* Si→Sb substitution at the TiC(111)∥4H-SiC(000-1) interface, 3.05×10¹⁴ per cm²: HSE06 (remark: a nearly equal site gives another shift; the Fermi level reaches a band edge; an idealized interface; the same calculation in r2SCAN failed its lab check on Si and Ge) change in the conduction-band Schottky barrier with dopant segregation (doped − undoped) -0.71 eV
* Ti5Si3(0001)/Si(111) contact with S dopant atoms on interfacial Si sites, 1.95×10¹⁴ per cm²: HSE06 (remark: another sort of site lies lower; a lone dopant may differ; an idealized interface; the same calculation in r2SCAN failed its lab check) change in the conduction-band Schottky barrier with dopant segregation (doped − undoped) -0.06 eV